Compound  Space group  Functional  Remark  Result
TaRh5  Cmmm, #65  PET-OMat-S (machine-learned potential)  -  unit cell volume (12 atoms) 175.1 Å³
HfZrSSe3  Pm  SevenNet-l3i5+D3(BJ) (machine-learned potential)  -  unit cell volume 143.9 Å³; number of formula units Z 1
TiNbSn2As2  P4mm  TPSS  -  unit cell volume 119.2 Å³; number of formula units Z 1
SrRuZn  P-6m2, #187  HSEsol  doubtful: it relaxed to a cell whose proportions differ from the given one's by over 8%  unit cell volume 65.09 Å³; number of formula units Z 1
Sr6Cu2In  Immm, #71  r2SCAN  -  unit cell volume 1325 Å³; number of atoms in the cell 36; volume per atom 36.80 Å³
stannite copper zinc silicon selenide  -  PBEsol  -  unit cell volume 331.7 Å³; number of formula units Z 2; volume per atom 20.73 Å³
marcasite FeS2  Pnnm  LDA  -  unit cell volume (Z = 2) 76.35 Å³; volume per atom 12.72 Å³
Na2O  Fm-3m  revPBE+D3  -  unit cell volume (12 atoms) 164.6 Å³
LiPaUO6  C2/m, #12  r2SCAN  -  unit cell volume (36 atoms) 437.0 Å³; volume per atom 12.14 Å³
VCo3Ga2  P4/mmm  r2SCAN  -  unit cell volume (Z = 1) 68.95 Å³
BaP2O6  P1  r2SCAN  -  unit cell volume (9 atoms) 137.2 Å³
magnesium monofluoride  P4/nmm, #129  r2SCAN  -  unit cell volume 57.52 Å³; number of atoms in the cell 4
Pt3Ga  I4/mcm, #140  PBE  -  unit cell volume 245.7 Å³; number of formula units Z 4; volume per atom 15.35 Å³
CsGa(SeO3)2  R-3m, #166  r2SCAN  -  unit cell volume (hexagonal axes, 30 atoms) 502.2 Å³
KTl2In3Br6  C2/m, #12  r2SCAN+rVV10  -  unit cell volume (24 atoms) 806.6 Å³
ceria (CeO2)  Fm-3m  LAK  -  unit cell volume (Z = 4) 165.7 Å³; volume per atom 13.81 Å³